Computed values

1. Au2ScTi (Pmma): PBEsol cell volume 141.2 Å³, number of atoms in the cell 8